Simulation summary

| Crystal | Symmetry | System | Functional | Result |
|---|---|---|---|---|
| Ag3SO4F | P-43m, cubic | pressurized to 4 GPa | DFT-PBEsol | volume 13.0 Å³/atom |
| pyrochlore Bi2Ti2O7 | - | - | DFT-r2SCAN | bulk modulus 190 GPa |
| C3H6N10O2 | Pc, monoclinic | - | r2SCAN+rVV10 | energy above hull 379 meV/atom; cohesive energy 4.34 eV/atom; density 1.72 g/cm³ |
| CuBSeS | Cc, monoclinic | nitrogen at the sulfur position | r2SCAN with HSE06 band edges | transition level above valence band (0/-1) 0.07 eV; transition level below conduction band (0/-1) 2.31 eV |
| CsNaInBi | R3m, rhombohedral | - | DFT-PBEsol | lattice constant a 5.235 Å; lattice constant c 20.49 Å; density 4.915 g/cm³; mean distance to the nearest neighbour 3.325 Å |
| NiTi3Sb2(PO4)6 | R3, rhombohedral | - | DFT-HSE06 | sizes of the largest moments within atomic spheres (Ni) 1.71 μB; sizes of the largest moments within atomic spheres (Ti) 0.75 μB |
| BaZnSi3O8 | P-1 | - | r2SCAN shifted to the HSE06 gap | refractive index at 589 nm (at 39° from a) 1.59; refractive index at 589 nm (at 53° from c) 1.61; refractive index at 589 nm (at 15° from b) 1.61 |
| Ca3Au4Zn2Sn2 | P-3m1, trigonal | 119Sn Mössbauer spectrum | DFT-r2SCAN | isomer shift against CaSnO3 or SnO2 (Sn) 2.10 mm/s; quadrupole splitting (Sn) -1.06 mm/s; field gradient Vzz (Sn) 12.7 ×10²¹ V/m²; field gradient's asymmetry (Sn) 0.00 |
| SrMg4Ir2 | P4_2/mnm, tetragonal | - | DFT-r2SCAN | states at Fermi level with spin-orbit coupling 0.41 per eV per atom |
| Ba6Si2O | P2_1/c, monoclinic | - | DFT-r2SCAN | gap slope with pressure -48.6 meV/GPa; calculated gap slope with log volume 1.09 eV; calculated least direct gap slope with log volume 1.09 eV; hydrostatic bulk modulus 22.3 GPa |
| MoO(SO4) | P4/n, tetragonal | - | r2SCAN+U | bulk modulus 89 GPa |
| Ca3Fe6Sn2O16 | Pm, monoclinic | - | r2SCAN+U | shear modulus 77.3 GPa; Young's modulus 199 GPa; Poisson ratio 0.29; density 5.10 g/cm³; hydrostatic bulk modulus 154 GPa; universal anisotropy index 0.26 |
| Cs2AcBiSe4 | P2/m | - | r2SCAN+rVV10 | electrons per atom (filled shells, Ac 5f) 0.5; band centre from the valence band top (filled shells, Ac 5f) -2.33 eV; electrons per atom (filled shells, Se 4p) 4.8; band centre from the valence band top (filled shells, Se 4p) -1.14 eV |
| LaMoBO6 | P2_1, monoclinic | - | DFT-r2SCAN | energy above hull 1 meV/atom; cohesive energy 6.47 eV/atom; density 4.90 g/cm³ |
| ZrIr2Ga | I4/mmm | on the lattice of TiIr2Ga | HSE12s | density of states within about 0.2 eV of the Fermi level 0.167 states/eV per atom; mean Fermi velocity 10.59 10⁵ m/s |
| MgCN2 | R-3m, rhombohedral | copper interstitial defect | r2SCAN with HSE06 band edges | emission width at 300 K (hole capture at charge -1) 0.81 eV |